First-principles data

iron phosphate (FePO₄) [P-1] by r2SCAN+U → theoretical minimum direct energy gap 3.00 eV
LaRhAsO [P4/nmm] by DFT (r2SCAN) → unscreened free-electron (Drude) plasma energy 3.23 eV, minimum unscreened plasma energy over polarizations 0.28 eV, lowest plasmon energy 14.45 eV, solar absorptance α_s (opaque) 62 %, visible light transmission (VLT) through a 10 nm film 37 %, spectral extent of optical hyperbolicity 0.42 eV
CuPd(HCO₃)(NO₃)₃ [P-1], (010) facet by r2SCAN+U+rVV10 (remark: may be polar) → surface energy 0.49 J/m^2
Y₂In [P6₃/mmc], (11-24) facet by DFT (PBEsol) (remark: perhaps lowered by a distortion) → surface energy 1.11 J/m^2
Ba2Ga3Te6O16F5 [P4/mbm] by r2SCAN shifted to the HSE06 gap → direct absorption onset at α = 1 μm⁻¹ 4.79 eV, theoretical energy difference ΔE (absorption onset minus band gap) 0.03 eV, direct absorption onset at α = 10 μm⁻¹ 5.34 eV, absorption coefficient at 589 nm from direct transitions 0.00 per μm, theoretical maximum power conversion efficiency of a 0.5 μm thick solar cell from direct absorption 0.0 %
Ag2Te [P212121] by DFT (r2SCAN) → ε′(633 nm) 18, ε″(633 nm) 17
NaErO₂ [C2/c] by DFT (r2SCAN) → Fröhlich α (electrons) 2.10, polaron binding energy for electrons 141 meV, electron polaron mass 0.62 m₀, Fröhlich coupling constant α for holes 5.56, average energy of the polar longitudinal-optic modes 65 meV
BeCN₂ [P6₃cm] by hybrid DFT (HSE06) → theoretical minimum direct energy gap 3.50 eV
Li4SrCu3F12 [Im-3] by DFT (r2SCAN) → theoretical electronic band gap 2.38 eV
TiPtNiZn [I-4m2] by MACE-MPA-0 (machine-learned potential) → frequency of the lowest Γ-point optical mode (negative values denote imaginary frequencies) 118.1 cm⁻¹
Sr2CaPd4Sb3 [P-4m2], (001) surface, ending in half a plane of Pd over Sr by DFT (r2SCAN) → work function 3.10 eV
FePtNi2N [P4/mmm] by DFT (PBEsol) (remark: not the ground state) → net magnetic moment μ 0.00 μ_B/atom
Ga₄Sb₃As [P-43m], Hᵢ, optimal growth conditions for forming the defect by r2SCAN+rVV10 with HSE06 band edges (remark: further charges may be stable) → formation energy at the VBM for charge state +1 1.58 eV, formation energy at the VBM for charge state -1 2.49 eV
BaAl2GeS6 [P1] by DFT (r2SCAN) → hole eff. mass (5° from [111]) 1.2 m₀, hole eff. mass (6° from [10−1]) 3.0 m₀, hole eff. mass (13° from [1−11]) 3.8 m₀
bismuth selenobromide (BiSeBr) [P6₃mc] by DFT (r2SCAN) → r2SCAN gap without SOC 1.59 eV; vs measured: BiSeBr (Pnma): optical gap 1.54 eV (light polarised E perpendicular to c)
Y4FeSb [C2/c] by DFT (r2SCAN) → theoretical band gap with SOC 0.00 eV
amorphous (SiO₂)₀.₈₁₇(B₂O₃)₀.₁₈₃ by r2SCAN+rVV10 (remark: a learned potential made the glass) → high-frequency dielectric constant 2.15, static dielectric constant 3.66
Cu₃PSe₂S₂ [Fmm2] by DFT (r2SCAN) → bulk modulus 79 GPa
MnHClF2 [P21/m] by r2SCAN+U+rVV10 shifted to the HSE06 gap → index of refraction for 589 nm light polarized perpendicular to the bc-plane 1.64, index of refraction along b at a wavelength of 589 nm 1.66, n_c(589 nm) 1.68
Ba₂Ga₃Ge₅ [P-4m2] by DFT (r2SCAN) → Ga–Ge nearest-neighbor distance 2.62 Å, minimum Ge–Ge interatomic distance 2.66 Å, minimum Ga–Ga interatomic distance 2.71 Å, Ba–Ga nearest-neighbor distance 3.44 Å
Cs₃Pu(PO₄)₂ [C2/m] by DFT (r2SCAN) → volume magnetization μ_0M 0.23 T
famatinite (Cu₃SbS₄), In_{Cu} (site 2 of 2), sublattice concentration 1/12 by PET-OMat-S (machine-learned potential) → energy of substitution -0.05 eV
Sc(TeO₃)F [Pnna] by DFT (r2SCAN) → scandium phonon band centre 289 cm⁻¹, tellurium phonon band centre 185 cm⁻¹, oxygen phonon band centre 421 cm⁻¹, fluorine phonon band centre 261 cm⁻¹
Sr₃In₂Sn₄ [C2/m] by DFT (r2SCAN) → R(450 nm) 49 %, R(550 nm) 48 %, R(633 nm) 45 %, R(650 nm) 44 %